Computed values

Calculations on Na1 O8 Sb1 W2 in P1 (pair: Na Sb) with a learned potential yield a ΔE of the lowest-energy other atomic arrangement vs. the reference crystal by machine-learning force field (minimal cells, or any cell if clearly more stable than the reference, MLFF-relaxed and not DFT-relaxed) of -6 meV per atom.